Calculated properties

Calculations on holes in Cs2HfF6 (P-3m1) with HSE06+SOC (remark: The holes are so heavy that they may hop rather than move in bands, which the calculation assumes) yield a 600 K Seebeck coefficient when doped to 1e+18 carriers per cubic centimeter of 877 μV/K, a 600 K Seebeck coefficient when doped to 1e+19 carriers per cubic centimeter of 679 μV/K, a 600 K Seebeck coefficient when doped to 1e+20 carriers per cubic centimeter of 481 μV/K and a 600 K Seebeck coefficient when doped to 1e+21 carriers per cubic centimeter of 286 μV/K.

With HSE06+SOC, we obtain for mobile holes (h⁺) in monoclinic calcium metavanadate (C2/m, no. 12) (remark: The holes are so heavy that they may hop rather than move in bands, which the calculation assumes) a 600 K Seebeck coefficient when doped to 1e+18 carriers per cubic centimeter of 861 μV/K, a 600 K Seebeck coefficient when doped to 1e+19 carriers per cubic centimeter of 662 μV/K, a 600 K Seebeck coefficient when doped to 1e+20 carriers per cubic centimeter of 464 μV/K and a 600 K Seebeck coefficient when doped to 1e+21 carriers per cubic centimeter of 266 μV/K.

Calculations on mobile holes (h⁺) in trigonal SrGeWO6 (P312, no. 149) with r2SCAN+SOC (remark: The holes are so heavy that they may hop rather than move in bands, which the calculation assumes) yield a 600 K Seebeck coefficient when doped to 1e+18 carriers per cubic centimeter of 869 μV/K, a 600 K Seebeck coefficient when doped to 1e+19 carriers per cubic centimeter of 671 μV/K, a 600 K Seebeck coefficient when doped to 1e+20 carriers per cubic centimeter of 473 μV/K and a 600 K Seebeck coefficient when doped to 1e+21 carriers per cubic centimeter of 276 μV/K.

Calculations on mobile holes (h⁺) in cubic Ba2PtHfO6 (Fm-3m, no. 225) with r2SCAN+SOC yield a 600 K Seebeck coefficient when doped to 1e+18 carriers per cubic centimeter of 782 μV/K, a 600 K Seebeck coefficient when doped to 1e+19 carriers per cubic centimeter of 584 μV/K, a 600 K Seebeck coefficient when doped to 1e+20 carriers per cubic centimeter of 386 μV/K and a 600 K Seebeck coefficient when doped to 1e+21 carriers per cubic centimeter of 192 μV/K.